Computed values

With PBEsol, harmonic, we obtain for chalcopyrite LiInTe2 a ratio of the lowest phonon gap's upper edge to its lower by PBEsol (1 if there is no gap) of 1.22, a zero-point energy by PBEsol of 28.0 meV per atom and a vibrational entropy at 298 K by PBEsol of 165.2 J/(mol K).